Pt3NiBa2Sb4 [No. 115] by r2SCAN -> E above hull 22 meV per atom, cohesive energy (E_coh) 4.40 eV atom⁻¹, density of states at the Fermi energy 0.57 per eV per atom, γ_band 13.5 mJ/(mol K²), density ρ 9.77 g cm⁻³, DFT+SOC formation energy -0.787 eV atom⁻¹